DFT results

According to a fit to the RPA's screening (on r2SCAN's bands), chalcopyrite GeMgSb2 has an inverse range of the screening of 1.10 Å⁻¹.
According to r2SCAN, against HSE06's band edges, V_Ta in alumotantite (aluminium tantalate) has a defect's donor level, below the conduction-band bottom of 3.90 eV, a defect's acceptor level, above the valence-band top of 1.93 eV and a defect's deepest level, from the nearer band edge of 2.47 eV.